Simulation summary

Within DFT (r2SCAN), NaTl-type LiZn (Fd-3m) is found to have a magnetic moment of 0.00 μB per formula unit.
Within PBEsol+SOC, TaCo5 (C2/m) (remark: another spin order may be lower) is found to have a total spin moment per formula unit of 5.18 μB.
Within r²SCAN+D4, As3Se4 (R-3m) is found to have a total magnetic moment of 0.00 μB per formula unit.
Mg3V5B12 (P-6m2) was studied in DFT (r2SCAN), where its magnetic moment per formula unit equals 0.00 μB.
ZrNb2 (P-3m1) was studied in DFT (r2SCAN), where its magnetic moment per formula unit equals 0.00 μB.
MgTi3C2N2 (P-3m1) was studied in DFT (r2SCAN), where its total magnetic moment equals 0.00 μB per formula unit.
SrHg16Cd15O32 (C2/m) was studied in r²SCANh, where its magnetic moment per formula unit equals 0.00 μB.
Within r²SCAN+rVV10, PtVS4 (P1) is found to have a magnetic moment per formula unit of 0.00 μB.
CuIBr5 (P-1) was studied in r²SCAN+rVV10, where its total spin moment equals 0.00 μB per formula unit.
Within DFT (r2SCAN), ZrTi6Sn4 (R-3m) is found to have a magnetic moment per formula unit of 0.00 μB.
Cs2MgSiS4 (C2/c) was studied in hybrid DFT (HSE06), where its total spin moment per formula unit equals 0.00 μB.
Fe3Si (Fm-3m) was studied in DFT (r2SCAN), where its magnetic moment equals 6.55 μB/formula unit.
CdNiC2O6 (R-3) was studied in DFT-LDA (remark: another spin order may be lower), where its net moment equals 2.0 μB/formula unit.
Mn2Co4AlGe (R-3m) was studied in DFT (r2SCAN), where its magnetic moment equals 9.12 μB/formula unit.
TlEu2Br6 (P-31m) was studied in r²SCAN+rVV10, where its net magnetic moment equals 13.00 μB per formula unit.
Within r²SCAN+rVV10, Cu3As2 (R32) is found to have a M_tot per f.u. of 0.00 Bohr magnetons.
Within DFT (r2SCAN), LiZrIn6 (P4/mmm) is found to have a magnetic moment of 0.00 μB per formula unit.
Within DFT (PBEsol), CaPdSi3 (I4mm) is found to have a total magnetic moment of 0.00 μB/formula unit.
Sr3CaO4 (Pm-3m) was studied in r²SCANh, where its net magnetic moment equals 0.00 μB per formula unit.
U2O5 (Cm) was studied in r²SCAN+U, where its magnetic moment equals 1.50 μB per formula unit.
Within DFT (r2SCAN), Ag4TeSe (P21) is found to have a magnetic moment per formula unit of 0.00 μB.
Within DFT (r2SCAN), Cu2MnHfS4 (I-42m) is found to have a net magnetic moment of 0.00 μB per formula unit.
Within DFT (PBEsol), Fe5S4 (I4/m) (remark: another spin order may be lower) is found to have a net magnetic moment of 4.32 μB per formula unit.
Within r²SCAN+U, CsCuO (Cmcm) is found to have a magnetic moment of 0.00 μB per formula unit.